Simulation summary

COS (R3m) was studied in rVV10, where its mean electron effective mass equals 1.43 m_e. Within BEEF-vdW, CaGeF<sub>6</sub> (P-31c) is found to have a mean electron effective mass of 0.71 m_e. Within TASK, ordered K<sub>0.5</sub>Na<sub>0.5</sub>CuTe (P-3m1) is found to have a mean electron effective mass of 0.17 m_e. Within r2SCAN+U, Ruddlesden-Popper Sr<sub>3</sub>Fe<sub>2</sub>O<sub>6</sub> (I4/mmm) is found to have a mean electron effective mass of 1.30 m_e.